| formula | symmetry | case | theory | result |
|---|---|---|---|---|
| ScAuGe | P63mc | element: Au | PBEsol, harmonic | top-to-bottom frequency ratio of the lowest-lying gap in the PBEsol phonon spectrum (1 when there is no gap) 1.24; zero-point vibrational energy calculated with PBEsol 28.0 meV per atom; vibrational entropy at 298 K (PBEsol) 109.8 J/(mol K); normalized first moment of the Au partial phonon DOS (PBEsol) 88 cm-1; Au-sublattice mean force constant with the PBEsol functional 116 N/m; DFT-PBEsol per-axis ⟨u²⟩^(1/2) of Au at T = 0 K 0.0343 angstrom |
| Cu4 K1 Se4 | Cmmm | element: Cu | PBEsol, harmonic | top-to-bottom frequency ratio of the lowest-lying gap in the PBEsol phonon spectrum (1 when there is no gap) 1.09; zero-point vibrational energy calculated with PBEsol 24.7 meV per atom; vibrational entropy at 298 K (PBEsol) 360.0 J/(mol K); harmonic lattice specific heat at 298 K computed with the PBEsol functional 216.0 J/(mol K); normalized first moment of the Cu partial phonon DOS (PBEsol) 143 cm-1; DFT-PBEsol per-axis ⟨u²⟩^(1/2) of Cu at T = 298 K 0.146 angstrom |
| Au2 Pt1 | I4/mmm | element: Au | PBEsol, harmonic | top-to-bottom frequency ratio of the lowest-lying gap in the PBEsol phonon spectrum (1 when there is no gap) 1; zero-point vibrational energy calculated with PBEsol 19.4 meV per atom; vibrational entropy at 298 K (PBEsol) 132.6 J/(mol K); normalized first moment of the Au partial phonon DOS (PBEsol) 103 cm-1; Au-sublattice mean force constant with the PBEsol functional 139 N/m; DFT-PBEsol per-axis ⟨u²⟩^(1/2) of Au at T = 0 K 0.0314 angstrom |
| TaRhGe | Pnma | element: Ge | PBEsol, harmonic | top-to-bottom frequency ratio of the lowest-lying gap in the PBEsol phonon spectrum (1 when there is no gap) 1.08; zero-point vibrational energy calculated with PBEsol 32.7 meV per atom; vibrational entropy at 298 K (PBEsol) 97.2 J/(mol K); normalized first moment of the Ge partial phonon DOS (PBEsol) 228 cm-1; Ge-sublattice mean force constant with the PBEsol functional 245 N/m; DFT-PBEsol per-axis ⟨u²⟩^(1/2) of Ge at T = 0 K 0.035 angstrom |
| Ni1 Se1 Te1 | C2/m | - | PBEsol, harmonic | top-to-bottom frequency ratio of the lowest-lying gap in the PBEsol phonon spectrum (1 when there is no gap) 1.29; zero-point vibrational energy calculated with PBEsol 28.0 meV per atom; vibrational entropy at 298 K (PBEsol) 109.2 J/(mol K); harmonic lattice specific heat at 298 K computed with the PBEsol functional 71.1 J/(mol K) |
| Al1 Mg1 Pd2 | Fm-3m | element: Pd | PBEsol, harmonic | top-to-bottom frequency ratio of the lowest-lying gap in the PBEsol phonon spectrum (1 when there is no gap) 1.51; zero-point vibrational energy calculated with PBEsol 34.9 meV per atom; vibrational entropy at 298 K (PBEsol) 126.4 J/(mol K); harmonic lattice specific heat at 298 K computed with the PBEsol functional 92.0 J/(mol K); normalized first moment of the Pd partial phonon DOS (PBEsol) 113 cm-1; DFT-PBEsol per-axis ⟨u²⟩^(1/2) of Pd at T = 298 K 0.085 angstrom |
| O6 Sb2 Sr1 | P6<sub>3</sub>/mcm | - | PBEsol, harmonic | top-to-bottom frequency ratio of the lowest-lying gap in the PBEsol phonon spectrum (1 when there is no gap) 1.27; zero-point vibrational energy calculated with PBEsol 67.5 meV per atom; vibrational entropy at 298 K (PBEsol) 179.1 J/(mol K); harmonic lattice specific heat at 298 K computed with the PBEsol functional 169.2 J/(mol K) |
| F2 K1 Na1 | Fd-3m | - | PBEsol, harmonic | top-to-bottom frequency ratio of the lowest-lying gap in the PBEsol phonon spectrum (1 when there is no gap) 1; zero-point vibrational energy calculated with PBEsol 33.9 meV per atom; vibrational entropy at 298 K (PBEsol) 122.4 J/(mol K); harmonic lattice specific heat at 298 K computed with the PBEsol functional 93.2 J/(mol K) |
| Ge1 Pt1 S1 | R3 | - | PBEsol, harmonic | top-to-bottom frequency ratio of the lowest-lying gap in the PBEsol phonon spectrum (1 when there is no gap) 1.07; zero-point vibrational energy calculated with PBEsol 41.2 meV per atom; vibrational entropy at 298 K (PBEsol) 81.9 J/(mol K) |
| Cs2 Cu1 Sb1 | Cmcm | element: Cu | PBEsol, harmonic | top-to-bottom frequency ratio of the lowest-lying gap in the PBEsol phonon spectrum (1 when there is no gap) 1.43; zero-point vibrational energy calculated with PBEsol 14.0 meV per atom; vibrational entropy at 298 K (PBEsol) 223.6 J/(mol K); harmonic lattice specific heat at 298 K computed with the PBEsol functional 98.0 J/(mol K); normalized first moment of the Cu partial phonon DOS (PBEsol) 110 cm-1 |
| elpasolite Cs<sub>2</sub>NaScF<sub>6</sub> | - | - | PBEsol, harmonic | top-to-bottom frequency ratio of the lowest-lying gap in the PBEsol phonon spectrum (1 when there is no gap) 1.12; zero-point vibrational energy calculated with PBEsol 37.3 meV per atom; vibrational entropy at 298 K (PBEsol) 323 J/(mol K); harmonic lattice specific heat at 298 K computed with the PBEsol functional 226 J/(mol K) |
| Ac1 In5 Rh1 | P4/mmm | element: In | PBEsol, harmonic | top-to-bottom frequency ratio of the lowest-lying gap in the PBEsol phonon spectrum (1 when there is no gap) 1; zero-point vibrational energy calculated with PBEsol 19.2 meV per atom; vibrational entropy at 298 K (PBEsol) 314.3 J/(mol K); harmonic lattice specific heat at 298 K computed with the PBEsol functional 170.8 J/(mol K); normalized first moment of the In partial phonon DOS (PBEsol) 99 cm-1; DFT-PBEsol per-axis ⟨u²⟩^(1/2) of In at T = 298 K 0.109 angstrom |
| Au2 Si2 Y1 | I4/mmm | element: Au | PBEsol, harmonic | top-to-bottom frequency ratio of the lowest-lying gap in the PBEsol phonon spectrum (1 when there is no gap) 1.66; zero-point vibrational energy calculated with PBEsol 32.0 meV per atom; vibrational entropy at 298 K (PBEsol) 184.0 J/(mol K); normalized first moment of the Au partial phonon DOS (PBEsol) 79 cm-1; Au-sublattice mean force constant with the PBEsol functional 99 N/m; DFT-PBEsol per-axis ⟨u²⟩^(1/2) of Au at T = 0 K 0.0362 angstrom |
| Y2NbBe4S | R-3m | element: Be | PBEsol, harmonic | top-to-bottom frequency ratio of the lowest-lying gap in the PBEsol phonon spectrum (1 when there is no gap) 1.35; zero-point vibrational energy calculated with PBEsol 62.1 meV per atom; vibrational entropy at 298 K (PBEsol) 159.2 J/(mol K); normalized first moment of the Be partial phonon DOS (PBEsol) 476 cm-1; Be-sublattice mean force constant with the PBEsol functional 125 N/m; DFT-PBEsol per-axis ⟨u²⟩^(1/2) of Be at T = 0 K 0.0649 angstrom |
| Mn1 Ni2 O4 | Cmmm | - | PBEsol, harmonic | top-to-bottom frequency ratio of the lowest-lying gap in the PBEsol phonon spectrum (1 when there is no gap) 1; zero-point vibrational energy calculated with PBEsol 64.9 meV per atom; vibrational entropy at 298 K (PBEsol) 126.7 J/(mol K) |
| RbPH2 | P21/m | element: Rb | PBEsol, harmonic | top-to-bottom frequency ratio of the lowest-lying gap in the PBEsol phonon spectrum (1 when there is no gap) 1.16; zero-point vibrational energy calculated with PBEsol 106.2 meV per atom; vibrational entropy at 298 K (PBEsol) 124.0 J/(mol K); harmonic lattice specific heat at 298 K computed with the PBEsol functional 72.0 J/(mol K); normalized first moment of the Rb partial phonon DOS (PBEsol) 60 cm-1; DFT-PBEsol per-axis ⟨u²⟩^(1/2) of Rb at T = 298 K 0.199 angstrom |
| Co1 Cs1 H5 Rb1 | P2<sub>1</sub>/m | - | PBEsol, harmonic | top-to-bottom frequency ratio of the lowest-lying gap in the PBEsol phonon spectrum (1 when there is no gap) 1.08; zero-point vibrational energy calculated with PBEsol 124.4 meV per atom; vibrational entropy at 298 K (PBEsol) 159.2 J/(mol K) |
| Cd1 Lu2 O6 Ti1 | R3 | - | PBEsol, harmonic | top-to-bottom frequency ratio of the lowest-lying gap in the PBEsol phonon spectrum (1 when there is no gap) 1.17; zero-point vibrational energy calculated with PBEsol 58.8 meV per atom; vibrational entropy at 298 K (PBEsol) 225 J/(mol K) |
| As2 Pd2 Sr3 | Immm | - | PBEsol, harmonic | top-to-bottom frequency ratio of the lowest-lying gap in the PBEsol phonon spectrum (1 when there is no gap) 1.14; zero-point vibrational energy calculated with PBEsol 19.9 meV per atom; vibrational entropy at 298 K (PBEsol) 316.4 J/(mol K) |
| CaScTcH6 | F-43m | element: Sc | PBEsol, harmonic | top-to-bottom frequency ratio of the lowest-lying gap in the PBEsol phonon spectrum (1 when there is no gap) 1.24; zero-point vibrational energy calculated with PBEsol 136.3 meV per atom; vibrational entropy at 298 K (PBEsol) 112.5 J/(mol K); harmonic lattice specific heat at 298 K computed with the PBEsol functional 117.0 J/(mol K); normalized first moment of the Sc partial phonon DOS (PBEsol) 181 cm-1; DFT-PBEsol per-axis ⟨u²⟩^(1/2) of Sc at T = 298 K 0.086 angstrom |
| As2 Zr1 | P4/nmm | - | PBEsol, harmonic | top-to-bottom frequency ratio of the lowest-lying gap in the PBEsol phonon spectrum (1 when there is no gap) 1; zero-point vibrational energy calculated with PBEsol 31.0 meV per atom; vibrational entropy at 298 K (PBEsol) 96.9 J/(mol K) |
| C2 Fe2 Tb1 | I4/mmm | - | PBEsol, harmonic | top-to-bottom frequency ratio of the lowest-lying gap in the PBEsol phonon spectrum (1 when there is no gap) 1.07; zero-point vibrational energy calculated with PBEsol 65.5 meV per atom; vibrational entropy at 298 K (PBEsol) 100.0 J/(mol K) |
| Ca2InF7 | Aem2 | - | PBEsol, harmonic | top-to-bottom frequency ratio of the lowest-lying gap in the PBEsol phonon spectrum (1 when there is no gap) 1; zero-point vibrational energy calculated with PBEsol 47.1 meV per atom; vibrational entropy at 298 K (PBEsol) 247 J/(mol K); harmonic lattice specific heat at 298 K computed with the PBEsol functional 217 J/(mol K) |
| Te6 Th2 Tl1 | Immm | - | PBEsol, harmonic | top-to-bottom frequency ratio of the lowest-lying gap in the PBEsol phonon spectrum (1 when there is no gap) 1.06; zero-point vibrational energy calculated with PBEsol 16.6 meV per atom; vibrational entropy at 298 K (PBEsol) 441.9 J/(mol K); harmonic lattice specific heat at 298 K computed with the PBEsol functional 220.5 J/(mol K) |
| B2 Ca1 Zn1 | R3m | - | PBEsol, harmonic | top-to-bottom frequency ratio of the lowest-lying gap in the PBEsol phonon spectrum (1 when there is no gap) 1.03; zero-point vibrational energy calculated with PBEsol 63.6 meV per atom; vibrational entropy at 298 K (PBEsol) 87.6 J/(mol K); harmonic lattice specific heat at 298 K computed with the PBEsol functional 77.2 J/(mol K) |
| Ag1 Bi2 K1 S4 | C2/m | element: Ag | PBEsol, harmonic | top-to-bottom frequency ratio of the lowest-lying gap in the PBEsol phonon spectrum (1 when there is no gap) 1; zero-point vibrational energy calculated with PBEsol 24.7 meV per atom; vibrational entropy at 298 K (PBEsol) 332.0 J/(mol K); normalized first moment of the Ag partial phonon DOS (PBEsol) 49 cm-1; Ag-sublattice mean force constant with the PBEsol functional 20 N/m; DFT-PBEsol per-axis ⟨u²⟩^(1/2) of Ag at T = 0 K 0.0661 angstrom |
| fluorite-type ScH2 | Fm-3m | element: Sc | PBEsol, harmonic | top-to-bottom frequency ratio of the lowest-lying gap in the PBEsol phonon spectrum (1 when there is no gap) 3.13; zero-point vibrational energy calculated with PBEsol 151.2 meV per atom; vibrational entropy at 298 K (PBEsol) 27.9 J/(mol K); harmonic lattice specific heat at 298 K computed with the PBEsol functional 29.7 J/(mol K); normalized first moment of the Sc partial phonon DOS (PBEsol) 222 cm-1; DFT-PBEsol per-axis ⟨u²⟩^(1/2) of Sc at T = 298 K 0.071 angstrom |
| F2 Li1 Na1 | R-3m | - | PBEsol, harmonic | top-to-bottom frequency ratio of the lowest-lying gap in the PBEsol phonon spectrum (1 when there is no gap) 1; zero-point vibrational energy calculated with PBEsol 47.5 meV per atom; vibrational entropy at 298 K (PBEsol) 92.4 J/(mol K); harmonic lattice specific heat at 298 K computed with the PBEsol functional 87.2 J/(mol K) |
| As1 Cs1 Zn1 | P6<sub>3</sub>/mmc | element: Cs | PBEsol, harmonic | top-to-bottom frequency ratio of the lowest-lying gap in the PBEsol phonon spectrum (1 when there is no gap) 1; zero-point vibrational energy calculated with PBEsol 20.6 meV per atom; vibrational entropy at 298 K (PBEsol) 137.4 J/(mol K); normalized first moment of the Cs partial phonon DOS (PBEsol) 54 cm-1; Cs-sublattice mean force constant with the PBEsol functional 25 N/m; DFT-PBEsol per-axis ⟨u²⟩^(1/2) of Cs at T = 0 K 0.0504 angstrom |
| In1 Ti1 | P4/mmm | - | PBEsol, harmonic | top-to-bottom frequency ratio of the lowest-lying gap in the PBEsol phonon spectrum (1 when there is no gap) 1; zero-point vibrational energy calculated with PBEsol 30.4 meV per atom; vibrational entropy at 298 K (PBEsol) 66.4 J/(mol K); harmonic lattice specific heat at 298 K computed with the PBEsol functional 47.2 J/(mol K) |
| Co2 Cr1 O6 | C2/m | - | PBEsol, harmonic | top-to-bottom frequency ratio of the lowest-lying gap in the PBEsol phonon spectrum (1 when there is no gap) 1; zero-point vibrational energy calculated with PBEsol 80.4 meV per atom; vibrational entropy at 298 K (PBEsol) 120.6 J/(mol K); harmonic lattice specific heat at 298 K computed with the PBEsol functional 155.7 J/(mol K) |
| CaThTcH6 | F-43m | - | PBEsol, harmonic | top-to-bottom frequency ratio of the lowest-lying gap in the PBEsol phonon spectrum (1 when there is no gap) 1.13; zero-point vibrational energy calculated with PBEsol 128.6 meV per atom; vibrational entropy at 298 K (PBEsol) 137.7 J/(mol K) |